{"compound": "C6H5BrN2O2", "space_group": "Pna21", "method": "HSE06", "calculated band gap Eg [eV]": 2.8}
{"compound": "wurtz-kesterite Li2ZnGeSe4", "method": "HSE06", "calculated band gap Eg [eV]": 2.9, "lab value": "band gap = 2.5 eV (monoclinic, approximate value)"}
{"compound": "intermetallic Mg6Zn2Ga", "space_group": "Immm", "method": "r²SCAN", "calculated band gap Eg [eV]": 0.0}
{"compound": "cesium samarium cadmium selenide (CsSmCdSe3)", "space_group": "Cmcm", "method": "r²SCAN", "remark": "4f levels left out", "calculated band gap Eg [eV]": 2.6, "lab value": "band gap = 2.45 eV (single crystal, (001) face)"}
{"compound": "calcium manganese iodide (Ca2MnI6)", "space_group": "R-3", "system": "freestanding sheet, 1 layer thick", "method": "rVV10", "calculated band gap Eg [eV]": 1.9}
{"compound": "intermetallic FeSnPb", "space_group": "Ima2", "system": "non-spin-polarized", "method": "HSE06", "calculated band gap Eg [eV]": 0.0}
{"compound": "Ce2PoO2", "space_group": "I4/mmm", "method": "HSE06", "calculated band gap Eg [eV]": 2.2}
{"compound": "potassium mercury platinum chloride (K2Hg2PtCl8)", "space_group": "C2/m", "method": "HSE06", "calculated band gap Eg [eV]": 3.2}
{"compound": "Al3N2P", "space_group": "Imm2", "system": "+1.6% biaxial strain in the (001) plane, other dimensions held", "method": "HSE06", "calculated band gap Eg [eV]": 0.7}
{"compound": "silver indium chloride (Ag2InCl3)", "space_group": "Immm", "method": "r²SCAN", "calculated band gap Eg [eV]": 2.2}
{"compound": "magnesium iridium phosphide (MgIrP)", "space_group": "P21/c", "method": "HSE06", "calculated band gap Eg [eV]": 0.0}
{"compound": "intermetallic WTi5", "space_group": "R32", "method": "HSE06", "calculated band gap Eg [eV]": 0.0}
{"compound": "H2 Ra2 Te1", "space_group": "I4/mmm", "method": "HSE06", "calculated band gap Eg [eV]": 2.6}
{"compound": "Rh2O3(II)-type Ga2O3", "method": "HSE06", "calculated band gap Eg [eV]": 4.3, "lab value": "Ga2O3 (β, C2/m): band gap = 4.8 eV (298 K)"}
{"compound": "Ge1 S5 Sr4", "space_group": "I4/m", "method": "HSE06", "calculated band gap Eg [eV]": 2.5}
{"compound": "cesium copper vanadium sulfide (Cs2CuVS4)", "space_group": "Fddd", "method": "HSE06", "calculated band gap Eg [eV]": 2.3}
{"compound": "gallium aluminum arsenide (GaAl2As3)", "space_group": "P63mc", "method": "GW (G0W0 from r2SCAN)", "calculated band gap Eg [eV]": 1.8}
{"compound": "intermetallic Mg14CoSn", "space_group": "P-6m2", "method": "r²SCAN", "calculated band gap Eg [eV]": 0.0}
{"compound": "yttrium iron antimonide (Y6Fe2Sb)", "space_group": "Immm", "method": "r²SCAN", "calculated band gap Eg [eV]": 0.0}
{"compound": "C1 Ge4 Si7", "space_group": "P3m1", "system": "(0001) biaxial strain, ε∥ = +1.5%, ε⊥ = 0", "method": "r²SCAN", "calculated band gap Eg [eV]": 0.0}
{"compound": "intermetallic Y3Au2Zn4", "space_group": "C2/m", "method": "r²SCAN", "calculated band gap Eg [eV]": 0.0}
{"compound": "C4H12F10N2Th2", "space_group": "P21/c", "method": "r2SCAN+rVV10", "calculated band gap Eg [eV]": 7.3}
{"compound": "Ba4 In1 Sn8 Tl1 Zn6", "space_group": "I-42m", "method": "SOGGA", "calculated band gap Eg [eV]": 0.0}
{"compound": "rubidium thallium beryllium bromide (RbTlBeBr4)", "space_group": "P21/m", "method": "HSE06", "calculated band gap Eg [eV]": 5.1}